Computed values

r2SCAN + spin-orbit coupling run on C16H8S3 [Pmn21] finished: VB spin splitting = 0.00 meV, conduction band spin-splitting energy = 0.00 meV
DFT-r2SCAN run on SrMgF4 (strontium magnesium fluoride) [Cmcm] finished: 44 component of the elastic stiffness tensor in Voigt notation = 17.0 GPa, 55 component of the elastic stiffness tensor in Voigt notation = 60.9 GPa, 66 component of the elastic stiffness tensor in Voigt notation = 25.4 GPa
DFT-r2SCAN run on ScAg7Zn5 intermetallic [Imm2] finished: mean atomic volume = 17 Å³/atom
DFT-r2SCAN run on Au5Sn7 intermetallic [C2/m] finished: absorption cross section per particle volume (C_abs/V) for a small sphere immersed in water, 400 to 700 nm = 8.2 μm²/μm³, absorption cross section per particle volume (C_abs/V) for a small sphere immersed in water, 700 to 1350 nm = 1.8 μm²/μm³
r2SCAN+rVV10 with HSE06 band edges run on cubic C(111) covered by cubic GaP(111)B finished: valence band offset (GaP relative to C) = 0.46 eV, conduction band offset (GaP relative to C) = -2.63 eV
r2SCAN+rVV10 run on amorphous Y2O3-ZrO2-Lu2O3-TiO2 (molar ratio 37.2:42.3:8.8:11.7) (remark: a learned potential made the glass; this method failed its lab check; its conductivities tend to be low) finished: Allen-Feldman thermal conductivity at 100 K = 0.458 W/m·K, Allen-Feldman thermal conductivity at 150 K = 0.638 W/m·K, Allen-Feldman thermal conductivity at 200 K = 0.763 W/m·K, Allen-Feldman thermal conductivity at 250 K = 0.849 W/m·K, Allen-Feldman thermal conductivity at 400 K = 0.978 W/m·K, Allen-Feldman thermal conductivity at 500 K = 1.02 W/m·K
DFT-HSE06 run on magnesium tin selenide (Mg4SnSe6) [Cc], selenium antisite on the tin site finished: (2+/0) thermodynamic transition level above the valence band edge = 1.26 eV, (2+/0) thermodynamic transition level below the conduction band edge = 1.42 eV, (0/−) thermodynamic transition level above the valence band edge = 1.91 eV, (0/−) thermodynamic transition level below the conduction band edge = 0.77 eV, (−/2−) thermodynamic transition level above the valence band edge = 1.95 eV, (−/2−) thermodynamic transition level below the conduction band edge = 0.73 eV
DFT-r2SCAN run on barium strontium oxide (Ba3Sr4O7) [Immm] finished: wavenumber of the lowest-lying optical phonon at the Brillouin zone centre (negative if imaginary) = 55.21 cm⁻¹, average high-frequency dielectric constant = 3.699, directionally averaged long-wavelength refractive index = 1.923
DFT-r2SCAN run on Mg5Sn4Bi intermetallic [P4/mmm] finished: electric field gradient V_zz at Bi = -36.3 ×10²¹ V/m², Bi quadrupolar asymmetry parameter η_Q = 0.00, size of the Bi NMR quadrupolar coupling C_Q = 371 MHz, highest Bi NQR frequency = 61.8 MHz
r2SCAN shifted to the HSE06 gap run on rubidium thallium molybdenum oxide (RbTlMoO4) [P21/m] finished: refractive index in the long-wavelength limit = 1.95, ε_inf = 3.79, refractive index n (λ = 589 nm) = 2.00, optical birefringence (λ → ∞) = 0.036, 589 nm birefringence = 0.041, Abbe's number = 22
r2SCAN+rVV10 run on C6H8Cl2CuN2 [C2/m], (001) surface, ending in 2 H over 2 H finished: scalar surface stress ½ Tr f (positive if tensile) = 0.2 N/m
DFT-r2SCAN run on Ga2AlP3 [I-4m2] finished: wavenumber of the lowest-lying optical phonon at the Brillouin zone centre (negative if imaginary) = 101.7 cm⁻¹, lattice thermal conductivity at room temperature, averaged over x, y and z = 49.68 W/m·K, in-plane (⊥ c) lattice thermal conductivity at room temperature = 53.52 W/m·K, average lattice thermal conductivity of the isotopically pure crystal at room temperature = 51.36 W/m·K
DFT-r2SCAN run on Hf1 Na1 O5 P1 [C2/c] finished: size of the Hf NMR quadrupolar coupling C_Q = 4276 MHz, highest Hf NQR frequency = 909 MHz, electric field gradient V_zz at P = -0.60 ×10²¹ V/m², P quadrupolar asymmetry parameter η_Q = 0.37
BEEF-vdW run on monoclinic WO2 [P21/c] finished: spin moment at the W site = 0.00 Bohr magnetons
DFT-r2SCAN run on thulium magnesium germanide (Tm2MgGe2) [P4/mbm] finished: absorption cross section per particle volume (C_abs/V) for a small sphere immersed in water, 400 to 700 nm = 11 μm²/μm³, absorption cross section per particle volume (C_abs/V) for a small sphere immersed in water, 700 to 1350 nm = 5.2 μm²/μm³
DFT-r2SCAN run on La2Co intermetallic [R-3m] finished: electronic density of states at the Fermi level N(E_F) = 1.08 per eV per atom